DFT results

Within DFT (r2SCAN), tetragonal TlCs2Cl5 (I4mm, no. 107) is found to have a cell volume (Z = 2) of 591.6 Å³ and a volume per atom of 36.98 Å³.
Within DFT (PBE), tetragonal Rh3VNb4 (P-4m2, no. 115) is found to have a unit cell volume of 128.9 Å³, a number of formula units Z of 1 and a volume per atom of 16.11 Å³.
orthorhombic Zr3O3N2 (Cmc21, no. 36) was studied in DFT (r2SCAN), where its unit cell volume (Z = 4) equals 459.8 Å³.
tetragonal BiSnTl (I4mm, no. 107) was studied in MACE-MPA-0 (machine-learned potential), where its cell volume (Z = 2) equals 189.1 Å³.
tetragonal Ti2CaSrO6 (P4/mmm, no. 123) was studied in DFT (LDA), where its unit cell volume equals 112.6 Å³ and its number of formula units Z equals 1.
Within DFT (r2SCAN), orthorhombic AgEr2O4 (Cmce, no. 64) is found to have a unit cell volume of 369.9 Å³ and a number of formula units Z of 4.
cubic ordered NaBr0.75I0.25 (Pm-3m, no. 221) was studied in PET-OMAD-S (machine-learned potential), where its unit cell volume equals 223.8 Å³, its number of atoms in the cell equals 8 and its volume per atom equals 27.98 Å³.
Within DFT (PBEsol), cubic SnAu3 (Pm-3m, no. 221) is found to have a unit cell volume (Z = 1) of 74.07 Å³.
triclinic C12H24P2Te2 (P-1, no. 2) was studied in rVV10 (remark: doubtful: the cells may differ in a second way, such as a distortion that only some of them made, so their differences needn't come from the stated change), where its cell volume V (40 atoms) equals 402.9 Å³ and its volume per atom equals 10.07 Å³.
Within DFT (r2SCAN), trigonal HfLaSbO6 (P-31c, no. 163) is found to have a cell volume V of 259.6 Å³ and a number of atoms in the cell of 18.
ZrPtS4 (Cm) was studied in rVV10, where its conventional cell volume (Z = 2) equals 247.5 Å³.
Within DFT (r2SCAN), hexagonal Cd3YP3 (P63/mmc, no. 194) is found to have a unit-cell volume (14 atoms) of 325.4 Å³ and a volume per atom of 23.24 Å³.
Within MS2, trigonal PtCs2C2 (P-3m1, no. 164) is found to have a conventional cell volume of 145.6 Å³ and a number of atoms in the cell of 5.
Within DFT (r2SCAN), cubic MgSc3N (Pm-3m, no. 221) is found to have a volume of the conventional unit cell (Z = 1) of 91.85 Å³ and a volume per atom of 18.37 Å³.
Within DFT (r2SCAN), monoclinic Pt5Pd2Gd2 (C2, no. 5) is found to have a cell volume V of 322.7 Å³, a number of atoms in the cell of 18 and a volume per atom of 17.93 Å³.
monoclinic ZnMg3SrO5 (Cm, no. 8) was studied in DFT (r2SCAN), where its volume of the unit cell (Z = 2) equals 225.9 Å³.
2H-silicon carbide (P63mc, no. 186) was studied in DFT (PBE), where its volume of the conventional unit cell equals 41.75 Å³ and its number of atoms in the cell equals 4.
Within MACE-MPA-0 (machine-learned potential), cubic Nb2BiKO6 (Fm-3m, no. 225) is found to have a unit cell volume (40 atoms) of 543.4 Å³.
cubic AuPdYMg (F-43m, no. 216) was studied in DFT (r2SCAN), where its cell volume equals 315.6 Å³ and its number of atoms in the cell equals 16.
Within hybrid DFT (HSE06), Be2SbN3 (Cmc21) is found to have a conventional cell volume of 230.0 Å³, a number of atoms in the cell of 24 and a volume per atom of 9.584 Å³.
monoclinic Zr4CN (P2/c, no. 13) was studied in DFT (LDA), where its conventional cell volume (Z = 2) equals 194.2 Å³ and its volume per atom equals 16.19 Å³.
Within MACE-MPA-0 (machine-learned potential), monoclinic ZnMn3S2Te2 (Pm, no. 6) (remark: doubtful) is found to have a unit cell volume (8 atoms) of 211.9 Å³ and a volume per atom of 26.48 Å³.
Within RPBE, Nb4SiGe2Sn3 (Imm2) is found to have a volume of the unit cell of 441.9 Å³ and a number of formula units Z of 2.
orthorhombic NbK3O2S2 (Fmm2, no. 42) was studied in hybrid DFT (HSE06), where its conventional cell volume (32 atoms) equals 887.6 Å³.